Simulation summary

MnCoFe2Al8 (P4/mmm), 1 + 1 superlattice; PBEsol; density of states within about 0.4 eV of the Fermi level: 0.430 states/eV per atom; spin polarisation near the Fermi level: -36.29 %; shear modulus (Hill average): 98.16 GPa; Young's modulus (Hill average): 242.7 GPa; elastic constant C11: 225.5 GPa; elastic constant C12: 134.7 GPa
hexagonal ErGaO3; HSE06; density: 7.89 g/cm³; energy above competing phases: 22 meV/atom
TaAsS (P21/c); SevenNet-0 (machine-learned potential) (remark: doubtful: it relaxed to a cell whose proportions differ from the given one's by over 8%); volume: 17.8 Å³ per atom
CrHf2S4 (C2/m); r2SCAN; largest spin moment within a sphere: 3.43 μB
Mg4Nb2O9 (P-3c1), holes; r²SCAN + spin-orbit coupling; Seebeck coefficient at 300 K (doping 1e+18 per cm³): 737 μV/K; Seebeck coefficient at 300 K (doping 1e+19 per cm³): 539 μV/K; Seebeck coefficient at 300 K (doping 1e+20 per cm³): 344 μV/K; Seebeck coefficient at 300 K (doping 1e+21 per cm³): 167 μV/K
C6H8B2O4 (P-1), +2.4% biaxial strain in the (010) plane; evGW@r²SCAN; calculated smallest direct gap: 6.692 eV
CaCoPN (P4/nmm); r2SCAN; absorption of a small sphere in water (400 to 700 nm): 10 μm²/μm³; absorption of a small sphere in water (700 to 1350 nm): 10 μm²/μm³
CoCr2Se3S (Cm); r2SCAN; largest spin moment within a sphere: 2.72 μB
Fe2Al9 (P21/c); r2SCAN; field gradient Vzz (Fe): -1.48 ×10²¹ V/m²; field gradient's asymmetry (Fe): 0.92
Cu2HgSnS4 (I-42m), Sn vacancy, in the growth that favours it most; r²SCAN with HSE06 band edges; formation energy with Fermi level at valence band top (charge +2): 2.31 eV; formation energy with Fermi level at valence band top (charge +1): 2.61 eV; formation energy with Fermi level at valence band top (charge 0): 3.12 eV; formation energy with Fermi level at valence band top (charge -1): 3.53 eV
KCaUCl6 (P-31c); r²SCAN+U; net moment: 0.33 μB per atom
MgAuO2 (Cmmm); r2SCAN; states at the Fermi level: 0.11 per eV per atom
Cu6InSn (P4/nmm), 2 + 2 superlattice; HSE06; energy of formation: -0.03 eV per atom
SrAgTeF (P4/nmm), (102) surface, ending in AgF over Te, from the bulk band edges; r2SCAN; surface ionization energy: 4.37 eV
Ba2Ca (R-3m); r2SCAN; elastic constant (C11): 14.2 GPa; elastic constant (C12): 11.6 GPa; elastic constant (C13): 2.7 GPa; elastic constant (C33): 25.0 GPa; elastic constant (C44): 5.1 GPa; elastic constant (C14): -0.6 GPa
C10H12N2O8S2 (P-1), at 0.5 GPa; HSE06+D3(BJ); calculated band gap: 5.12 eV